Computed values

Calculations on Ag2SnTeS2 [Imm2] with GW (G0W0 from r2SCAN) yield a quasiparticle weight at valence top of 0.73 and a quasiparticle weight at conduction bottom of 0.77.

With GW (G0W0 from r2SCAN), we obtain for ordered Hf₀.₈₇₅Ti₀.₁₂₅O₂ [P1] a quasiparticle weight at valence top of 0.77, a quasiparticle weight at conduction bottom of 0.74 and a calculated band gap with spin-orbit coupling of 5.12 eV.

With GW (G0W0 from r2SCAN), we obtain for ordered BaHf₀.₁₂₅Ti₀.₈₇₅O₃ [I4mm] a quasiparticle weight at valence top of 0.73, a quasiparticle weight at conduction bottom of 0.74 and a calculated band gap with spin-orbit coupling of 3.60 eV.